At the r2SCAN meta-GGA level, Fe13Pt3 in No. 38 (remark: metallic, and in good metals electrons carry most of the heat) shows a K/G of 3.00, a longitudinal sound velocity of 5.08 km s⁻¹, a shear sound velocity of 2.44 km s⁻¹, a mean sound velocity v_m of 2.75 km s⁻¹, a Debye temperature T_D of 351 K and a κ_ph,min of 1.0 W/m·K.
At the r2SCAN meta-GGA level, Y2Rh3Ga in No. 166 (remark: metallic, and in good metals electrons carry most of the heat) shows an electronic contribution to the thermal conductivity at 300 K (Wiedemann–Franz law) of 29 W/m·K, a K/G of 2.73, a longitudinal sound velocity of 4.92 km s⁻¹, a shear sound velocity of 2.44 km s⁻¹, a mean sound velocity v_m of 2.74 km s⁻¹, a Debye temperature T_D of 313 K and a κ_ph,min of 0.80 W/m·K.
According to r²SCAN+rVV10, C18H13BrO2S in No. 4 has an E_f of -0.06 eV atom⁻¹.
At the r²SCAN + SOC level, CB electrons in alpha-Zn3V2O8 shows a max. power factor/τ (T = 300 K) of 14 ×10¹⁰ W/(m K² s), a max. power factor/τ (T = 600 K) of 18 ×10¹⁰ W/(m K² s) and a max. power factor/τ (T = 900 K) of 18 ×10¹⁰ W/(m K² s).
At the r2SCAN meta-GGA level, Au2AgIn in No. 119 shows a number of electrons in occupied 5d states per Au atom of 9.7, a barycentre of the filled part of the Au 5d band referenced to the Fermi energy of -4.72 eV, a number of electrons in occupied 4d states per Ag atom of 9.8, a barycentre of the filled part of the Ag 4d band referenced to the Fermi energy of -4.97 eV, a number of electrons in occupied 5s states per In atom of 1.4 and a barycentre of the filled part of the In 5s band referenced to the Fermi energy of -6.04 eV.
At the r²SCAN+rVV10 level, AuS in No. 12 shows a mean onsite force constant of the gold atoms of 182 N/m and a mean onsite force constant of the sulfur atoms of 177 N/m.
At the phonons at Γ and the response to a field (r²SCAN+U+rVV10) level, PbCuAsO4 in No. 2 shows an ε_s (AMSET input) of 12.7 and an effective polar phonon energy of 34 meV.
At the r2SCAN meta-GGA level, TaB3 in No. 12 shows a ρλ along the worst axis of 14.7 ×10⁻¹⁶ Ω m².
At the r2SCAN meta-GGA level, Cu15ZnAl4 in No. 123 shows a mean Bader atomic volume of copper of 13.4 Å³, a mean Bader atomic volume of zinc of 11.7 Å³ and a mean Bader atomic volume of aluminum of 7.2 Å³.
At the r2SCAN meta-GGA level, MoFe11C4 in No. 1 shows a ħω_p of 1.76 eV, a r.m.s. Fermi speed of 1.49 ×10⁵ m/s, a resistivity–mean free path product (ρλ) of 26.2 ×10⁻¹⁶ Ω m², a minimum plasma frequency of 1.67 eV, an ω_p,max of 1.83 eV and a best-axis ρλ of 24.6 ×10⁻¹⁶ Ω m².
At the r²SCAN+rVV10 shifted to the HSE06 gap level, C21H34O4SSi in P1 shows a n(589 nm) at 22° from c of 1.60, a refractive index at 589 nm in a direction 29° from the b axis of 1.69 and a principal refractive index at 589 nm (48° from a) of 1.73.
At the HSE06 + SOC level, In0.375Al0.625As0.5625P0.4375/In0.25Al0.75P on GaAs(001) shows a CBO (In0.25Al0.75P − In0.375Al0.625As0.5625P0.4375) of -0.255 eV, a VBO (In0.375Al0.625As0.5625P0.4375 − In0.25Al0.75P) of 0.390 eV, a calculated E_g(In0.375Al0.625As0.5625P0.4375) of 1.914 eV and a calculated E_g(In0.25Al0.75P) of 2.049 eV.
According to r2SCAN meta-GGA, Zr2IrIn in No. 123 has a number of electrons in occupied 5p states per In atom of 2.4 and a barycentre of the filled part of the In 5p band referenced to the Fermi energy of -2.64 eV.
According to r2SCAN meta-GGA, Ta4ZnSi in No. 97 has an interband imaginary permittivity ε″ at 0.5 eV of 43, an interband imaginary permittivity ε″ at 0.75 eV of 30, an interband imaginary permittivity ε″ at 1 eV of 28, an interband imaginary permittivity ε″ at 1.25 eV of 25, an interband imaginary permittivity ε″ at 1.5 eV of 24 and an interband imaginary permittivity ε″ at 2 eV of 22.
At the r²SCAN shifted to the HSE06 gap level, NaGaF4 in No. 60 shows a n_∞ of 1.40, a high-frequency dielectric constant of 1.96, a refractive index n (λ = 589 nm) of 1.41, a long-wavelength refractive-index anisotropy of 0.013, an optical anisotropy Δn (589 nm) of 0.013 and an Abbe's number of 100.
According to r²SCAN+rVV10, InAlTeS2 in No. 8 has a mean atomic volume of 26.4 Å³/atom.
According to r²SCAN+U, SrW2O6 in C2/m has an electron effective mass along the a axis of 3.4 m_0, an electron effective mass along b of 4.3 m_0 and an effective electron mass along c* of 12 m_0.
According to r²SCAN and HSE06, Sr2YRuO6 in P21/c has a static ε_r of 21.6.
According to r2SCAN meta-GGA, Ti on Zr's site in amorphous ZrSiO4 (mean over sites) (remark: the same calculation in HSE06 failed its lab check; a learned potential made the glass) has an E(+/0) - E_VBM of 0.06 eV, an E(0/−) - E_VBM of 3.84 eV and an E(−/2−) - E_VBM of 4.46 eV.
According to r2SCAN meta-GGA, Sr2MoOS3 in No. 7 has an E_f of -2.00 eV atom⁻¹.
At the r2SCAN meta-GGA level, Y3Pd12Al in P4/mmm shows an electric field gradient V_zz at Al of -0.58 ×10²¹ V/m², an EFG asymmetry (Al) of 0.00, an Al quadrupolar coupling constant C_Q (absolute value) of 2.04 MHz and an Al NQR frequency ν_NQR (highest line) of 0.612 MHz.
At the r2SCAN meta-GGA level, NZP-type RbHf2(PO4)3 shows a position of the strongest infrared absorption band of 1014 cm⁻¹, a maximum IR mode intensity of 8608 km/mol, a sum of IR intensities of 19293 km/mol and a maximum polar-mode LO frequency ω_LO of 1223 cm⁻¹.
According to evGW@r²SCAN, Ga2S3 in No. 167 has a calculated direct band gap of 2.012 eV. As measured, Ga2S3 (Cc) has a band gap of 3.2 eV.
At the r2SCAN meta-GGA level, BeB2C2 in No. 59 shows a first-neighbor distance r(B–C) of 1.54 Å and a first-neighbor distance r(Be–C) of 1.82 Å.